Calculated properties

| Formula | Symmetry | Functional | Bulk modulus [GPa] |
|---|---|---|---|
| TaAs2 (tantalum diarsenide) | #12 | DFT-r2SCAN | 144 |